r²SCAN gives Cu6CaO8 (Fm-3m) (remark: the magnetic order is undecided) a M_tot of 1.98 μB per formula unit.
HSE predicts that Pb3LiSiSe4Br3 (P3m1) has a total magnetic moment of 0.00 μB per formula unit.
r2SCAN+U+rVV10 predicts that WFeCl6 (P1) has a total spin moment of 0.00 μB/formula unit.
r²SCAN predicts that MnTaHf (Imma) (remark: the magnetic order is undecided) has a magnetic moment per formula unit of 0.67 μB.
GGA-PBEsol gives Hg3Li5 (P63/mcm) a net magnetic moment of 0.00 μB/formula unit.
r²SCAN gives PuHgAgO5 (C2/c) a net moment of 0.00 μB/formula unit.
r²SCAN predicts that YGdB4C4 (P4/m) has a magnetic moment per formula unit of 7.11 μB.
r2SCAN+rVV10 predicts that RbLiUSe3 (P21/m) has a magnetic moment per formula unit of 2.00 μB.
r2SCAN+rVV10 gives RbN4Br (I4/mmm) a M_tot per f.u. of 0.00 μB.
r²SCAN predicts that Ti8C5 (R-3m) has a total spin moment of 0.00 μB/formula unit.
r²SCAN predicts that Co3CdN (Pm-3m) has a magnetic moment of 3.76 μB/formula unit.
r2SCAN+U gives ThNiO3 (Pm-3m) a M_tot of 0.00 μB per formula unit.
r²SCAN gives AlNaKRbH2F4 (P42/mmc) a net moment of 0.00 μB/formula unit.
r²SCAN predicts that Sc5Bi2As (Pnma) has a magnetic moment per formula unit of 0.85 μB.
PBEsol+SOC predicts that Cu2Pt9Cr (P4/mmm) (remark: another spin order may be lower) has a M_tot of 2.53 μB per formula unit.
r²SCAN predicts that Au4CaGe2 (C2/m) has a M_tot of 0.00 μB per formula unit.
r²SCAN gives Hf3MgH8 (Pm-3m) a magnetic moment per formula unit of 0.00 μB.
r2SCAN+rVV10 gives BeSe (P63mc) a M_tot per f.u. of 0.00 μB.
GGA-PBE gives Sr3Co2Au6Sn3 (C2/m) (remark: another spin order may be lower) a magnetic moment per formula unit of 2.56 μB.
r2SCAN-L predicts that filled skutterudite Fe4CeP12 (Im-3) has a total magnetic moment per formula unit of 0.00 μB.
r²SCAN gives PdMnSi (P-62m) (remark: other calculations of this phase find no net moment) a net moment per formula unit of 3.41 μB.
r²SCAN gives Fe3Ni (P2/m) a net moment per formula unit of 8.90 μB.
HSE predicts that MoGd15O24 (R-3) has a total magnetic moment of 0.00 μB/formula unit.
r²SCAN gives Ni4SiB (P-6) a total spin moment of 0.00 μB/formula unit.
HSE gives Zn4Au2EuSrGe2 (Amm2) (remark: another spin order may be lower) a magnetic moment per formula unit of 7.08 μB.
r²SCAN gives V5Ti2C4N3 (R-3m) a total spin moment per formula unit of 0.00 μB.
r²SCAN gives BiTl2Sb (Fm-3m) a magnetic moment of 0.00 μB/formula unit.
r2SCAN+rVV10 predicts that PdLa2Se4 (Pna21) has a M_tot of 0.00 μB per formula unit.
r2SCAN+U predicts that Na7Mn2Cl8F3 (Pmm2) has a total spin moment per formula unit of 0.00 μB.
r²SCAN gives Ga4NiTb2Ge2 (I4/mmm) (remark: 4f moments left out) a total spin moment per formula unit of 0.00 μB.
r²SCAN gives Ni2PaBaP2 (P-3m1) a net magnetic moment of 0.00 μB per formula unit.
r²SCAN gives Sn3GaSr2 (P63/mmc) a total magnetic moment of 0.00 μB per formula unit.